Simulation summary

With r2SCAN with HSE06's shift, we obtain for amorphous In2O3–SiO2–SnO2–MgO (25.8 mol% In2O3, 30.2 mol% SiO2, 28.9 mol% SnO2, 15.1 mol% MgO) (remark: a learned potential made the glass) a refractive index at 633 nm of 1.905.